DFT results

According to PBEsol+DMFT at 600 K with a fixed double counting, paramagnetic, Zr2TiC2 (C2/m) (double counting: fixed, bands: pbesol, kelvin: 600) has a PM-state E<sub>gap</sub> (DMFT) of 0.0 eV, a DMFT mass enhancement 1/Z of 1.10, a Sommerfeld parameter γ per f.u. in dynamical mean-field theory (DMFT) of 5.3 mJ/(mol K²), a largest PM-state long-lived site magnetic moment along one axis calculated with DMFT of 0.10 μ_B and a largest DMFT instantaneous local moment m<sub>inst</sub> along the spin quantisation axis of 1.53 μ_B.

At the PBEsol+DMFT at 600 K with a fixed double counting, paramagnetic level, monoclinic Mn<sub>4</sub>As<sub>3</sub> (#12) shows a PM-state E<sub>gap</sub> (DMFT) of 0.0 eV, a largest DMFT instantaneous local moment m<sub>inst</sub> along the spin quantisation axis of 3.72 μ_B and a long-lived local magnetic moment (DMFT) of 3.56 μ_B.